Computed values

Q: What does r2SCAN+D3(BJ) give for ScSb3Se4Te2 (space group #8)?
A: The unit cell volume (20 atoms) is 579.4 Å³.

Task: estimate the r²SCAN result for BaRh6As4 (space group P-6m2).
Answer: unit cell volume (11 atoms) 178.8 Å³

Task: estimate the r²SCAN result for Al7Ga8ScMnMg7O32 (space group #1).
Answer: unit cell volume 553.3 Å³, number of atoms in the cell 56 and volume per atom 9.880 Å³

Q: What does PET-MAD-S 1.6 (machine-learned potential) give for half-Heusler PbPtHf?
A: The unit cell volume is 266.1 Å³ and the number of formula units Z is 4.